## rhombohedral lutetium tungsten oxide (Lu<sub>6</sub>WO<sub>12</sub>) (R-3)
PBE results
unit cell volume (hexagonal axes): 747.8 Å³
number of atoms in the cell: 57

## hexagonal Sr-Ag compound SrAg<sub>2</sub> (P6/mmm)
HSE06 results
conventional cell volume (3 atoms): 82.60 Å³

## rhombohedral Hf-Zn-Al compound Hf<sub>2</sub>ZnAl<sub>3</sub> (R-3m)
r2SCAN results
volume of the unit cell (hexagonal axes, Z = 3): 302.0 Å³

## tetragonal Rh-Co-Pt-Al compound RhCoPtAl<sub>3</sub> (P4mm)
PBE results
cell volume: 80.07 Å³
number of formula units Z: 1

## tetragonal Zr<sub>2</sub>CuSi<sub>2</sub>PSe (P4/nmm)
r2SCAN+rVV10 results
cell volume V: 232.1 Å³
number of formula units Z: 2

## α-zirconium nitride iodide (Pmmn)
r2SCAN+D4 results
unit cell volume (6 atoms): 147.8 Å³

## Zr2NbC3 (Pnma)
r2SCAN results
unit cell volume: 297.6 Å³
number of formula units Z: 4

## Ag6TeO6 (R-3)
MACE-MPA-0 (machine-learned potential) results
volume of the conventional unit cell (hexagonal axes, Z = 3): 598.1 Å³

## Li3GaF6 (Cm)
r2SCAN results
unit cell volume: 203.8 Å³
number of atoms in the cell: 20
volume per atom: 10.19 Å³

## monoclinic thallium copper iridium bromide (TlCuIrBr<sub>6</sub>) (C2)
r2SCAN+rVV10 results
volume of the conventional unit cell (Z = 2): 531.4 Å³
volume per atom: 29.52 Å³

## CaNiF6 (R-3)
CHGNet 0.3.0+D3(BJ) (machine-learned potential) results
conventional cell volume (hexagonal axes, 24 atoms): 302.4 Å³
volume per atom: 12.60 Å³

## Ba2SiO4 (Fddd)
rigid-ion Morse (force field) results
cell volume: 998.5 Å³
number of atoms in the cell: 56
volume per atom: 17.83 Å³

## tetragonal Ge<sub>2</sub>CdBi<sub>2</sub> (I4/mmm)
PBEsol results
unit cell volume (10 atoms): 248.4 Å³

## tetragonal B<sub>2</sub>AsN (P-4m2)
SCAN results
unit cell volume: 38.08 Å³
number of atoms in the cell: 4

## tetragonal copper cadmium lead telluride (Cu<sub>2</sub>CdPbTe<sub>4</sub>) (I-42m)
r2SCAN results
unit cell volume (16 atoms): 498.3 Å³

## Ba4SnP (P4/mmm)
r2SCAN results
unit cell volume: 259.1 Å³
number of atoms in the cell: 6

## AuCu2Al (Pmmm)
vdW-DF2 results
remark: doubtful: it relaxed to a cell whose proportions differ from the given one's by over 8%
unit cell volume (Z = 1): 62.28 Å³
volume per atom: 15.57 Å³

## cubic potassium arsenide (KAs<sub>2</sub>) (Fd-3m)
LAK results
conventional cell volume: 589.3 Å³
number of formula units Z: 8

## cubic SrMgHfTiO<sub>6</sub> (F-43m)
PBE results
volume of the unit cell: 509.6 Å³
number of formula units Z: 4
volume per atom: 12.74 Å³

## tetragonal platinum nickel silicide (PtNiSi<sub>2</sub>) (P4mm)
PET-OMat-S (machine-learned potential) results
volume of the unit cell: 53.21 Å³
number of formula units Z: 1

## tetragonal ZrNbW<sub>4</sub>Cr<sub>2</sub>N<sub>4</sub> (I4mm)
r2SCAN results
cell volume V: 282.4 Å³
number of formula units Z: 2

## tetragonal FrNaCuPo<sub>2</sub> (I-4m2)
PBEsol results
unit-cell volume: 329.9 Å³
number of formula units Z: 2
volume per atom: 32.99 Å³

## tetragonal ordered Al<sub>0.5</sub>Ga<sub>0.5</sub>Sb (P-4m2)
LDA results
unit cell volume: 112.0 Å³
number of atoms in the cell: 4
volume per atom: 28.00 Å³

## orthorhombic CsSiF<sub>5</sub> (P2<sub>1</sub>2<sub>1</sub>2<sub>1</sub>)
r2SCAN+rVV10 results
conventional cell volume: 437.6 Å³
number of atoms in the cell: 28